First-principles data

[DFT (r2SCAN)] HfZrCSe in P-6m2: ρ × λ (worst axis) = 59.1 ×10⁻¹⁶ Ω m²
[DFT (r2SCAN)] Ca5PtAu2 in Pbam: ρ × λ (worst axis) = 32.9 ×10⁻¹⁶ Ω m²
[DFT (r2SCAN)] Ca2MgGa2 in C2/m: ρ × λ (worst axis) = 25.1 ×10⁻¹⁶ Ω m²
[DFT (r2SCAN)] PtSn6Sb in C2/m: ρ × λ (worst axis) = 31.9 ×10⁻¹⁶ Ω m²
[DFT (r2SCAN)] ScPdAu6 in C2/m: ρ × λ (worst axis) = 16.7 ×10⁻¹⁶ Ω m²
[DFT (r2SCAN)] Ti3MoC4 in I4/mmm: ρ × λ (worst axis) = 22.0 ×10⁻¹⁶ Ω m²
[DFT (r2SCAN)] Sc3PtO in Cmcm: ρ × λ (worst axis) = 39.4 ×10⁻¹⁶ Ω m²
[DFT (r2SCAN)] Mg2NbB6 in P6/mmm: ρ × λ (worst axis) = 71.4 ×10⁻¹⁶ Ω m²
[DFT (r2SCAN)] Cu4Ag2Au5 in C2/m: ρ × λ (worst axis) = 10.4 ×10⁻¹⁶ Ω m²
[DFT (r2SCAN)] ScZrAl in P4/nmm: ρ × λ (worst axis) = 59.3 ×10⁻¹⁶ Ω m², spin polarization of the current = -5 %
[DFT (r2SCAN)] Ca3Pt2Al2 in Pbcm: ρ × λ (worst axis) = 66.5 ×10⁻¹⁶ Ω m²
[DFT (r2SCAN)] Ba8MgGa2 in Imm2: ρ × λ (worst axis) = 95.6 ×10⁻¹⁶ Ω m², spin polarization of the current = 52 %
[DFT (r2SCAN)] ZnInGa5 in P4/mmm: ρ × λ (worst axis) = 9.08 ×10⁻¹⁶ Ω m²
[DFT (r2SCAN)] MnCoZnGa in I-42m: ρ × λ (worst axis) = 25.1 ×10⁻¹⁶ Ω m², spin polarization of the current = 36 %
[DFT (r2SCAN)] europium disilicide in I4_1/amd: ρ × λ (worst axis) = 35.7 ×10⁻¹⁶ Ω m²
[DFT (r2SCAN)] YNi2As2 in I4/mmm: ρ × λ (worst axis) = 17.9 ×10⁻¹⁶ Ω m²